Simulation summary

ordered Mg₀.₂₅Hg₀.₂₅Cd₀.₅S (space group I4̄2m)
functional: r2SCAN+rVV10
E_hull: 29 meV per atom
atomisation energy per atom: 3.04 eV/atom
theoretical density: 4.90 g/cc
formation energy with SOC: -0.851 eV/atom

Tl₄Mn₃InF₁₂ (space group Im3̄m)
functional: r2SCAN+U
E_hull: 61 meV per atom
theoretical density: 6.90 g/cc
formation energy with SOC: -2.417 eV/atom

LiTlFeBr₄ (space group I4̄)
functional: r2SCAN+U+rVV10
E_hull: 76 meV per atom
theoretical density: 4.54 g/cc
formation energy with SOC: -1.040 eV/atom

RbK₂AgBr₅ (space group Cmc2₁)
functional: r2SCAN+rVV10
E_hull: 67 meV per atom
atomisation energy per atom: 2.87 eV/atom
theoretical density: 3.76 g/cc

C₁₄H₁₄N₄O₆ (space group P1̄)
functional: r2SCAN+rVV10
E_hull: 183 meV per atom
atomisation energy per atom: 5.04 eV/atom
theoretical density: 1.71 g/cc

defect chalcopyrite mercury indium selenide
functional: r2SCAN+rVV10
E_hull: 0.0 meV per atom
atomisation energy per atom: 2.98 eV/atom
theoretical density: 6.20 g/cc
formation energy with SOC: -0.580 eV/atom
measured: density = 6.2 g/cm³

RbNaTaBr₆ (space group P3̄1c)
functional: r2SCAN+rVV10
E_hull: 91 meV per atom
atomisation energy per atom: 3.50 eV/atom
theoretical density: 4.01 g/cc
formation energy with SOC: -1.362 eV/atom

Li₄TaVO₆ (space group C2)
functional: r2SCAN+U
E_hull: 11 meV per atom
theoretical density: 5.36 g/cc
formation energy with SOC: -2.671 eV/atom

La₂PH₃ (space group P3̄m1)
functional: r2SCAN
E_hull: 0.0 meV per atom
atomisation energy per atom: 4.14 eV/atom
theoretical density: 5.27 g/cc

gallium monoxide (space group Immm)
functional: r2SCAN
E_hull: 73 meV per atom
atomisation energy per atom: 4.54 eV/atom
theoretical density: 5.32 g/cc

Na₂SmBiS₄ (space group P2/m)
functional: r2SCAN
remark: 4f levels left out
E_hull: 0.0 meV per atom
theoretical density: 4.65 g/cc
formation energy with SOC: -1.456 eV/atom

Na3B6O10Cl (space group P212121)
functional: r2SCAN
E_hull: 0.0 meV per atom
atomisation energy per atom: 6.01 eV/atom
theoretical density: 2.32 g/cc

ordered In₀.₅Al₀.₅BO₃ (space group R3̄)
functional: r2SCAN
E_hull: 0.0 meV per atom
atomisation energy per atom: 6.17 eV/atom
theoretical density: 4.72 g/cc

Na₆Ge₂Se₇ (space group C2/c)
functional: r2SCAN+rVV10
E_hull: 0.0 meV per atom
atomisation energy per atom: 3.24 eV/atom
theoretical density: 3.59 g/cc

SrPaMoO₆ (space group P3̄1c)
functional: r2SCAN
E_hull: 174 meV per atom
atomisation energy per atom: 6.46 eV/atom
theoretical density: 6.09 g/cc
formation energy with SOC: -3.046 eV/atom

Tl3Bi2PuS6 (space group C2/m)
functional: r2SCAN+rVV10
E_hull: 1 meV per atom
atomisation energy per atom: 3.70 eV/atom
theoretical density: 7.56 g/cc
formation energy with SOC: -0.740 eV/atom

Sr₂Cu₂ThSe₅ (space group C2/m)
functional: r2SCAN+rVV10
E_hull: 7 meV per atom
atomisation energy per atom: 4.82 eV/atom
theoretical density: 6.26 g/cc
formation energy with SOC: -1.615 eV/atom

CsBaCuBr₄ (space group P2₁/m)
functional: r2SCAN+rVV10
E_hull: 8 meV per atom
atomisation energy per atom: 3.65 eV/atom
theoretical density: 4.70 g/cc

SmMnTeO₆ (space group Cc)
functional: r2SCAN+U
remark: 4f levels left out
E_hull: 0.0 meV per atom
theoretical density: 6.13 g/cc
net non-4f magnetic moment: 4 μB per formula unit
formation energy with SOC: -2.249 eV/atom

Eu₂BiNbO₆ (space group C2/m)
functional: r2SCAN
E_hull: 146 meV per atom
atomisation energy per atom: 5.67 eV/atom
theoretical density: 7.99 g/cc
formation energy with SOC: -2.613 eV/atom

Ca₂SI₂ (space group R3̄m)
functional: r2SCAN+rVV10
E_hull: 37 meV per atom
atomisation energy per atom: 4.15 eV/atom
theoretical density: 3.78 g/cc
formation energy with SOC: -2.055 eV/atom

Cs₄CeY₃S₈ (space group R3̄m)
functional: r2SCAN+rVV10
E_hull: 7 meV per atom
atomisation energy per atom: 4.98 eV/atom
theoretical density: 4.22 g/cc

RbAgAl₂I₈ (space group P3̄)
functional: r2SCAN+rVV10
E_hull: 11 meV per atom
atomisation energy per atom: 2.79 eV/atom
theoretical density: 4.46 g/cc
formation energy with SOC: -0.846 eV/atom

Na4Cr3UO14 (space group P-1)
functional: r2SCAN
E_hull: 0.0 meV per atom
atomisation energy per atom: 4.98 eV/atom
theoretical density: 3.73 g/cc
formation energy with SOC: -2.254 eV/atom

K₄ScPu₃Te₈ (space group R3̄m)
functional: r2SCAN+rVV10
E_hull: 3 meV per atom
atomisation energy per atom: 3.90 eV/atom
theoretical density: 5.73 g/cc
formation energy with SOC: -1.438 eV/atom

Na₄CeY₃S₈ (space group R3̄m)
functional: r2SCAN
E_hull: 6 meV per atom
atomisation energy per atom: 4.89 eV/atom
theoretical density: 3.38 g/cc

C8H6N2O2 (space group P-1)
functional: r2SCAN+rVV10
E_hull: 299 meV per atom
atomisation energy per atom: 5.20 eV/atom
theoretical density: 1.56 g/cc

RbNaTiS₃ (space group Cmcm)
functional: r2SCAN+rVV10
E_hull: 18 meV per atom
atomisation energy per atom: 4.23 eV/atom
theoretical density: 2.73 g/cc

copper(II) tungstate (space group P1̄)
functional: r2SCAN
E_hull: 46 meV per atom
atomisation energy per atom: 5.62 eV/atom
theoretical density: 7.09 g/cc
formation energy with SOC: -1.744 eV/atom
measured: density = 7.5 g/cm³ (298 K), formation enthalpy = -1105 kJ/mol (298 K)

Cs₆CdCl₈ (space group Fm3̄m)
functional: r2SCAN+rVV10
E_hull: 64 meV per atom
atomisation energy per atom: 3.22 eV/atom
theoretical density: 3.18 g/cc

SrPuO₂(SeO₃)₂ (space group P1̄)
functional: r2SCAN
E_hull: 32 meV per atom
atomisation energy per atom: 4.73 eV/atom
theoretical density: 5.16 g/cc
formation energy with SOC: -2.015 eV/atom

SrEuCu₂S₂F₂ (space group P4mm)
functional: r2SCAN
E_hull: 38 meV per atom
atomisation energy per atom: 4.71 eV/atom
theoretical density: 5.88 g/cc